trigonal HgCsBr3 in P3121 was studied in r²SCAN+rVV10 shifted to the HSE06 gap, where its refractive index at 589 nm (E ⊥ c) equals 2.12 and its n (E ∥ c, λ = 589 nm) equals 2.20.
The (010) surface of C54 TiGe2 in Fddd (6.4 Å film) was studied in DFT (LDA), where its density of states within about 0.2 eV of the Fermi energy equals 0.484 states/eV per atom.
Within DFT-HSE06, orthorhombic CaCrO5As in P212121 is found to have a calculated lowest direct bandgap of 3.64 eV.
Within DFT-r2SCAN, tetragonal Fr2AsOCl4F in I4mm is found to have a volume of 29.6 A^3/atom.